DFT results

Nb3TiCN2 (space group Imm2, #44) by PET-MAD-S 1.6 (machine-learned potential) => G_Hill 117.5 GPa, Young's modulus (Voigt–Reuss–Hill average) 302.2 GPa, Poisson's ratio (Voigt–Reuss–Hill average) 0.286, aggregate compressional wave velocity VP 7.332 km/s, aggregate shear-wave velocity VS 4.016 km/s, Debye temperature derived from elastic moduli 583.4 K
CsRbTe (space group P4/nmm, #129) by DFT-r2SCAN => G_Hill 4.57 GPa, Young's modulus (Voigt–Reuss–Hill average) 12.12 GPa, stiffness matrix element C11 17.63 GPa, stiffness matrix element C12 9.02 GPa, stiffness matrix element C13 8.23 GPa, stiffness matrix element C33 18.35 GPa